{"formula": "Ti₃WMn₂ intermetallic", "sg": "P4/mmm", "xc": "r2SCAN", "energy above hull [meV/atom]": 54, "cohesive energy [eV/atom]": 4.79, "states at Fermi level [per eV per atom]": 1.06, "unenhanced Sommerfeld coefficient [mJ/(mol K²)]": 15.06, "density [g/cm³]": 7.83, "formation energy with spin-orbit coupling [eV/atom]": -0.041}
{"formula": "LiRh4In3", "sg": "I4/mmm", "xc": "r2SCAN", "energy above hull [meV/atom]": 1, "cohesive energy [eV/atom]": 4.30, "states at Fermi level [per eV per atom]": 0.33, "unenhanced Sommerfeld coefficient [mJ/(mol K²)]": 6.24, "density [g/cm³]": 10.15}
{"formula": "La6SbO12", "sg": "R-3", "xc": "r2SCAN", "energy above hull [meV/atom]": 49, "cohesive energy [eV/atom]": 6.41, "states at Fermi level [per eV per atom]": 0.58, "unenhanced Sommerfeld coefficient [mJ/(mol K²)]": 25.8, "density [g/cm³]": 6.20, "formation energy with spin-orbit coupling [eV/atom]": -3.244}
{"formula": "Pd₂Al₁₃ intermetallic", "sg": "P1̄", "xc": "r2SCAN", "energy above hull [meV/atom]": 56, "cohesive energy [eV/atom]": 3.87, "states at Fermi level [per eV per atom]": 0.33, "unenhanced Sommerfeld coefficient [mJ/(mol K²)]": 11.9, "density [g/cm³]": 4.02}